PBE0 gives Ca on Al's site next to Ga on Al's site in α-Al2O3 (R-3c) a transition level above valence band (+2/+1) of 0.70 eV, a transition level above valence band (+1/0) of 1.00 eV and a transition level above valence band (0/-1) of 1.42 eV.